At the PET-OMat-S (machine-learned potential) level, InGaSeS in Ima2 shows a unit cell volume of 409.4 Å³ and a number of formula units Z of 4.
At the PBEsol level, Sc₅ZrIn₄ in P4/mmm, No. 123 shows a cell volume V (10 atoms) of 218.7 Å³.